Simulation summary

cubic InZrRh₂ (space group Fm3̄m) by r2SCAN => free-carrier plasma energy without interband screening 4.35 eV, lowest-energy plasmon 13.82 eV, solar absorptance of an opaque sample 51 %, luminous transmittance of a 10 nm thick film 34 %, average interband ε₂ between 800 and 2500 nm 17
orthorhombic Ni₂Cu₂RhNb (space group Imm2) by PET-OMat-S (machine-learned potential) => formation energy -0.16 eV/atom
monoclinic PaPtMnO₆ (space group C2/c) by r2SCAN (remark: without LO-TO splitting) => maximum zone-center phonon frequency (no LO-TO splitting) 637 1/cm
tetragonal MgK₆Si₈ (space group I4̄2m) by r2SCAN => theoretical bandgap energy 0.36 eV
Pm-3m MgPd(100) on Aea2 Si2CN4(100) by r2SCAN+rVV10 (remark: this method failed a lab check: work of separation) => ideal work of separation 1.40 J/m^2
YbRu2Ge2 (space group I4/mmm) by HSE12s => DOS near E_F (about ±0.4 eV) 0.351 states/eV per atom
rock-salt manganese(II) oxide (space group Fm3̄m), start: r²SCAN by DFT (r2SCAN) => E_g (r2SCAN starting point of G0W0) 1.64 eV
orthorhombic Pd₂KF₅ (space group Pnma) by r2SCAN => bulk modulus 35 GPa
orthorhombic Pt₅VTi₂ (space group Ibam) by r2SCAN => closest V–Pt contact distance 2.61 Å, closest Ti–Pt contact distance 2.65 Å
orthorhombic Tc₂Ba₄Na₂O₁₁ (space group Amm2) by r2SCAN shifted to the HSE06 gap => theoretical excess of the optical onset over the energy gap 0.08 eV, E_onset (direct absorption, α = 10/μm) 1.73 eV
ScHfCo2 (space group Fm-3m) by r2SCAN => average volume of scandium atoms by Bader partitioning 10.2 Å3, average volume of hafnium atoms by Bader partitioning 14.7 Å3, average volume of cobalt atoms by Bader partitioning 18.7 Å3
cubic GaFeMn₆N₂ (space group Fm3̄m) by r2SCAN+DMFT at 600 K with a fixed double counting => magnetic-ion contribution to the states at the poorer edge of the DMFT gap (0 if there is no gap or a wide band sets it) 0.00 %
BeZn2CdTe4 (space group Pm) by HSE06 => mass density 5.527 g/cm³, mean nearest-neighbour (NN) spacing 2.580 Å, cell parameter a 6.168 Å, b 4.300 Å, cell parameter along the c axis 8.639 Å, lattice angle β of the conventional cell 90.00 °
tetragonal Al₂CoMn (space group P4/mmm) by r2SCAN => formation energy -0.37 eV/atom
orthorhombic Ba₃O₆As (space group Cmc2₁) by r2SCAN => mass density 4.89 g/cm³
tetragonal Sn₃FeSr (space group I4mm) by r2SCAN => V_zz(Sr) 0.78 ×10²¹ V/m², (V_xx − V_yy)/V_zz at the Sr site 0.00, absolute value of the nuclear quadrupole coupling constant of strontium 5.75 MHz, highest Sr NQR frequency 0.958 MHz, V_zz(Fe) -0.29 ×10²¹ V/m², (V_xx − V_yy)/V_zz at the Fe site 0.00